DFT results

- Co1 Ge2 Ni1 Si2 in R3m: PBEsol min. optical phonon freq. at Γ (imag. as negative) 89.70 cm-1, phonon-limited basal-plane resistivity at 300 K 9.571 μΩ-cm, phonon-limited resistivity along the c axis at 300 K 10.20 μΩ-cm, electron-phonon coupling parameter 0.248, average distance an electron travels between collisions at 300 K 16.43 nm